Computed values

Formula & Symmetry & Functional & Monolayer work function [eV] & net moment μ_net of the free-standing layer [μB per formula unit] & Monolayer thickness excluding van der Waals radii [Å] & Repeat distance per layer in the bulk [Å] & Closest atomic contact between neighboring layers [Å] \\
\hline
CrTeS4 & P2/m, #10 & r2SCAN+rVV10 & 5.79 & 2.03 & 2.89 & 5.69 & 3.47 \\